We ran DFT-r2SCAN on BaRh2Ge4S6 (Pbca) (at 600 K) and found that its ω at 50% κ<sub>ph</sub> accumulation (100 nm grains) is 58 cm⁻¹ and its ω at 90% κ<sub>ph</sub> accumulation (100 nm grains) is 119 cm⁻¹.

We ran r²SCAN+rVV10 on K4Na2SbAs (P-6m2) (at 300 K) and found that its ω at 50% κ<sub>ph</sub> accumulation (100 nm grains) is 43 cm⁻¹ and its ω at 90% κ<sub>ph</sub> accumulation (100 nm grains) is 99 cm⁻¹.

We ran r²SCAN+U on MnGeTeO<sub>6</sub> (P312) (at 600 K) and found that its ω at 50% κ<sub>ph</sub> accumulation (100 nm grains) is 96 cm⁻¹ and its ω at 90% κ<sub>ph</sub> accumulation (100 nm grains) is 328 cm⁻¹.

We ran r²SCAN+U on MgMnInO<sub>4</sub> (P4<sub>1</sub>22) (at 600 K) and found that its ω at 50% κ<sub>ph</sub> accumulation (100 nm grains) is 70 cm⁻¹ and its ω at 90% κ<sub>ph</sub> accumulation (100 nm grains) is 190 cm⁻¹.

We ran DFT-r2SCAN on K3SmGa3B12S12I (P6322) (at 300 K) and found that its ω at 50% κ<sub>ph</sub> accumulation (100 nm grains) is 57 cm⁻¹ and its ω at 90% κ<sub>ph</sub> accumulation (100 nm grains) is 192 cm⁻¹.

We ran DFT-r2SCAN on Mg<sub>2</sub>Sn<sub>3</sub>O<sub>8</sub> (C2/m) (at 600 K) and found that its ω at 50% κ<sub>ph</sub> accumulation (100 nm grains) is 81 cm⁻¹ and its ω at 90% κ<sub>ph</sub> accumulation (100 nm grains) is 244 cm⁻¹.

When ordered Cs<sub>0.75</sub>Na<sub>0.25</sub>Pb (Cmcm) (at 300 K) is calculated with DFT-r2SCAN, the ω at 50% κ<sub>ph</sub> accumulation (100 nm grains) is 15 cm⁻¹ and the ω at 90% κ<sub>ph</sub> accumulation (100 nm grains) is 47 cm⁻¹.

We ran r²SCAN+U on Ni<sub>2</sub>FeSbO<sub>6</sub> (R3) (at 300 K) and found that its ω at 50% κ<sub>ph</sub> accumulation (100 nm grains) is 105 cm⁻¹ and its ω at 90% κ<sub>ph</sub> accumulation (100 nm grains) is 226 cm⁻¹.

We ran r²SCAN+rVV10 on BaMnSe<sub>2</sub> (P2<sub>1</sub>/c) (at 300 K) and found that its ω at 50% κ<sub>ph</sub> accumulation (100 nm grains) is 38 cm⁻¹ and its ω at 90% κ<sub>ph</sub> accumulation (100 nm grains) is 108 cm⁻¹.

When SrRh<sub>2</sub>(P<sub>2</sub>O<sub>7</sub>)<sub>2</sub> (P-1) (at 600 K) is calculated with DFT-r2SCAN, the ω at 50% κ<sub>ph</sub> accumulation (100 nm grains) is 75 cm⁻¹ and the ω at 90% κ<sub>ph</sub> accumulation (100 nm grains) is 393 cm⁻¹.

We ran DFT-r2SCAN on half-Heusler TmNiSb (at 300 K) and found that its ω at 50% κ<sub>ph</sub> accumulation (100 nm grains) is 83 cm⁻¹ and its ω at 90% κ<sub>ph</sub> accumulation (100 nm grains) is 149 cm⁻¹.

When PrBi<sub>2</sub>O<sub>4</sub>Br (P4/mmm) (at 600 K) is calculated with DFT-r2SCAN, the ω at 50% κ<sub>ph</sub> accumulation (100 nm grains) is 62 cm⁻¹ and the ω at 90% κ<sub>ph</sub> accumulation (100 nm grains) is 322 cm⁻¹.

We ran DFT-r2SCAN on Er<sub>3</sub>Cu<sub>3</sub>Sb<sub>4</sub> (I-43d) (at 300 K) and found that its ω at 50% κ<sub>ph</sub> accumulation (100 nm grains) is 45 cm⁻¹ and its ω at 90% κ<sub>ph</sub> accumulation (100 nm grains) is 124 cm⁻¹.

We ran DFT-r2SCAN on La<sub>2</sub>AgS<sub>4</sub> (P2<sub>1</sub>/c) (at 300 K) and found that its ω at 50% κ<sub>ph</sub> accumulation (100 nm grains) is 50 cm⁻¹ and its ω at 90% κ<sub>ph</sub> accumulation (100 nm grains) is 147 cm⁻¹.

When ordered Mg<sub>0.2</sub>Cd<sub>0.8</sub>Se (I-4) (at 300 K) is calculated with r²SCAN+rVV10, the ω at 50% κ<sub>ph</sub> accumulation (100 nm grains) is 30 cm⁻¹ and the ω at 90% κ<sub>ph</sub> accumulation (100 nm grains) is 85 cm⁻¹.

When Mg3NiO4 (Pm-3m) (at 300 K) is calculated with r²SCAN+U, the ω at 50% κ<sub>ph</sub> accumulation (100 nm grains) is 199 cm⁻¹ and the ω at 90% κ<sub>ph</sub> accumulation (100 nm grains) is 408 cm⁻¹.

We ran DFT-r2SCAN on CuZnP<sub>2</sub>O<sub>7</sub> (P-1) (at 300 K) and found that its ω at 50% κ<sub>ph</sub> accumulation (100 nm grains) is 72 cm⁻¹ and its ω at 90% κ<sub>ph</sub> accumulation (100 nm grains) is 222 cm⁻¹.

When AgCoRhF<sub>6</sub> (P312) (at 600 K) is calculated with r²SCAN+U, the ω at 50% κ<sub>ph</sub> accumulation (100 nm grains) is 50 cm⁻¹ and the ω at 90% κ<sub>ph</sub> accumulation (100 nm grains) is 189 cm⁻¹.

When Ca2ZrSi4O12 (P21/m) (at 300 K) is calculated with DFT-r2SCAN, the ω at 50% κ<sub>ph</sub> accumulation (100 nm grains) is 77 cm⁻¹ and the ω at 90% κ<sub>ph</sub> accumulation (100 nm grains) is 433 cm⁻¹.

When double perovskite Ba<sub>2</sub>MgMoO<sub>6</sub> (at 600 K) is calculated with DFT-r2SCAN, the ω at 50% κ<sub>ph</sub> accumulation (100 nm grains) is 82 cm⁻¹ and the ω at 90% κ<sub>ph</sub> accumulation (100 nm grains) is 321 cm⁻¹.

When CoMnCrO4 (P4122) (at 300 K) is calculated with r²SCAN+U, the ω at 50% κ<sub>ph</sub> accumulation (100 nm grains) is 99 cm⁻¹ and the ω at 90% κ<sub>ph</sub> accumulation (100 nm grains) is 218 cm⁻¹.

When ZnNiTiO<sub>4</sub> (Imma) (at 600 K) is calculated with r²SCAN+U, the ω at 50% κ<sub>ph</sub> accumulation (100 nm grains) is 85 cm⁻¹ and the ω at 90% κ<sub>ph</sub> accumulation (100 nm grains) is 275 cm⁻¹.

When Mg<sub>2</sub>(BO<sub>3</sub>)F (Pnma) (at 300 K) is calculated with DFT-r2SCAN, the ω at 50% κ<sub>ph</sub> accumulation (100 nm grains) is 145 cm⁻¹ and the ω at 90% κ<sub>ph</sub> accumulation (100 nm grains) is 291 cm⁻¹.

When vacancy-ordered double perovskite cesium hexachloroplatinate (at 300 K) is calculated with r²SCAN+rVV10, the ω at 50% κ<sub>ph</sub> accumulation (100 nm grains) is 36 cm⁻¹ and the ω at 90% κ<sub>ph</sub> accumulation (100 nm grains) is 56 cm⁻¹.